| Crystal | Symmetry | Theory | Result |
|---|---|---|---|
| Y2PtZn | P21/m | r²SCAN | net moment per formula unit 0.00 μB |
| lanthanum monosilicide | Cmcm | GGA-PBEsol | magnetic moment per formula unit 0.00 μB |